According to r2SCAN, orthorhombic YCu₃Ga₂ intermetallic in #65 has a width of hyperbolic range of 0.00 eV and a mean interband ε2 from 800 to 2500 nm of 22.
According to r2SCAN, tetragonal ordered Hf₁.₅Zr₀.₅Rh in #123 has a width of hyperbolic range of 0.00 eV and a mean interband ε2 from 800 to 2500 nm of 47.
According to r2SCAN, tetragonal strontium platinum gallium arsenide (Sr₂Pt₄Ga₃As) in #115 has a width of hyperbolic range of 0.00 eV and a mean interband ε2 from 800 to 2500 nm of 37.
At the r2SCAN level, rhombohedral SrMgAg₄Sn₂ intermetallic in #166 shows a width of hyperbolic range of 0.00 eV and a mean interband ε2 from 800 to 2500 nm of 28.
According to r2SCAN, V5WMo2 in Pbam has a width of hyperbolic range of 0.00 eV and a mean interband ε2 from 800 to 2500 nm of 68.
At the r2SCAN level, La4Ni2Au5 in P2/m shows a width of hyperbolic range of 0.00 eV and a mean interband ε2 from 800 to 2500 nm of 34.
At the r2SCAN level, Sr4Pd2In3 in C2/m shows a width of hyperbolic range of 0.00 eV and a mean interband ε2 from 800 to 2500 nm of 35.
According to r2SCAN, orthorhombic Zr₄Ni₃Rh intermetallic in #25 has a width of hyperbolic range of 0.00 eV and a mean interband ε2 from 800 to 2500 nm of 45.
At the r2SCAN level, hexagonal palladium tin antimonide (Pd₆Sn₂Sb) in #189 shows a width of hyperbolic range of 0.00 eV and a mean interband ε2 from 800 to 2500 nm of 37.
At the r2SCAN level, Ca5Zn4Ga in P4/mmm shows a width of hyperbolic range of 0.00 eV and a mean interband ε2 from 800 to 2500 nm of 14.
At the r2SCAN level, orthorhombic BaAg₂GaAl intermetallic in #44 shows a width of hyperbolic range of 0.00 eV and a mean interband ε2 from 800 to 2500 nm of 27.
According to r2SCAN, orthorhombic yttrium indium silicide (Y₅In₂Si) in #55 has a width of hyperbolic range of 0.00 eV and a mean interband ε2 from 800 to 2500 nm of 35.
At the r2SCAN level, monoclinic Sr₂Ni₂In intermetallic in #15 shows a width of hyperbolic range of 0.00 eV and a mean interband ε2 from 800 to 2500 nm of 38.
At the r2SCAN level, hexagonal barium nickel copper silicide (BaNiCuSi) in #187 shows a width of hyperbolic range of 0.09 eV and a mean interband ε2 from 800 to 2500 nm of 19.
At the r2SCAN level, hexagonal Nb₃GeC₂ in #194 shows a width of hyperbolic range of 0.00 eV and a mean interband ε2 from 800 to 2500 nm of 55.
At the r²SCAN+rVV10 level, tetragonal BaIrGeBi in #129 shows a width of hyperbolic range of 0.85 eV and a mean interband ε2 from 800 to 2500 nm of 12.
At the r2SCAN level, Pt3Ag2 in R-3m shows a width of hyperbolic range of 0.00 eV and a mean interband ε2 from 800 to 2500 nm of 41.
At the r2SCAN level, orthorhombic SrCoZn intermetallic in #74 shows a width of hyperbolic range of 0.00 eV and a mean interband ε2 from 800 to 2500 nm of 33.
According to r2SCAN, Pt2Zn3 in C2/m has a width of hyperbolic range of 0.00 eV and a mean interband ε2 from 800 to 2500 nm of 20.
At the r2SCAN level, CuAl3 in Pnma shows a width of hyperbolic range of 0.00 eV and a mean interband ε2 from 800 to 2500 nm of 79.
At the r2SCAN level, orthorhombic Mg₅CuAg₂ intermetallic in #55 shows a width of hyperbolic range of 0.00 eV and a mean interband ε2 from 800 to 2500 nm of 45.
At the r2SCAN level, Nb4C2AsS in P-6m2 shows a width of hyperbolic range of 0.00 eV and a mean interband ε2 from 800 to 2500 nm of 46.
According to r2SCAN, orthorhombic Y₃Ir₂Ga₇ intermetallic in #65 has a width of hyperbolic range of 0.00 eV and a mean interband ε2 from 800 to 2500 nm of 31.
According to r2SCAN, Au4Zn2In in Cmcm has a width of hyperbolic range of 0.00 eV and a mean interband ε2 from 800 to 2500 nm of 55.
According to r2SCAN, tetragonal Sc₅ZnGa₄ intermetallic in #123 has a width of hyperbolic range of 0.00 eV and a mean interband ε2 from 800 to 2500 nm of 26.
According to r2SCAN, LaZn2Ga in Amm2 has a width of hyperbolic range of 0.00 eV and a mean interband ε2 from 800 to 2500 nm of 45.
At the r2SCAN level, PdCu5Zn6 in Cmmm shows a width of hyperbolic range of 0.00 eV and a mean interband ε2 from 800 to 2500 nm of 21.
According to r2SCAN, orthorhombic lutetium nickel carbide (Lu₄Ni₁₃C₄) in #65 has a width of hyperbolic range of 0.00 eV and a mean interband ε2 from 800 to 2500 nm of 39.
At the r2SCAN level, orthorhombic ZrMnAl intermetallic in #74 shows a width of hyperbolic range of 0.00 eV and a mean interband ε2 from 800 to 2500 nm of 35.
According to r2SCAN, orthorhombic BaAgIn₄ intermetallic in #63 has a width of hyperbolic range of 0.00 eV and a mean interband ε2 from 800 to 2500 nm of 62.
According to r2SCAN, orthorhombic Er₆Ni₂Sn intermetallic in #71 has a width of hyperbolic range of 0.00 eV and a mean interband ε2 from 800 to 2500 nm of 39.
According to r2SCAN, Mg3NiCu2 in Cmmm has a width of hyperbolic range of 0.00 eV and a mean interband ε2 from 800 to 2500 nm of 24.